- C9H9NO3S in P-1: r2SCAN+rVV10 elastic constant (C24) 2.2 GPa, elastic constant (C25) 1.2 GPa, elastic constant (C26) 4.9 GPa, elastic constant (C34) -7.4 GPa, elastic constant (C35) 0.3 GPa, elastic constant (C36) 0.5 GPa
- intermetallic Sr₃Ca₁₂Al in #123: r²SCAN elastic constant (C11) 24.3 GPa, elastic constant (C12) 12.5 GPa, elastic constant (C13) 15.1 GPa, elastic constant (C33) 23.5 GPa, elastic constant (C44) 16.9 GPa, elastic constant (C66) 16.1 GPa
- intermetallic Ti₄CoAu in #123: r²SCAN elastic constant (C11) 247 GPa, elastic constant (C12) 67.6 GPa, elastic constant (C13) 119 GPa, elastic constant (C33) 191 GPa, elastic constant (C44) 89.8 GPa, elastic constant (C66) 59.0 GPa
- Sr2CoScPO3 in P4/nmm: r²SCAN elastic constant (C11) 192 GPa, elastic constant (C12) 89.7 GPa, elastic constant (C13) 64.5 GPa, elastic constant (C33) 145 GPa, elastic constant (C44) 58.2 GPa, elastic constant (C66) 79.1 GPa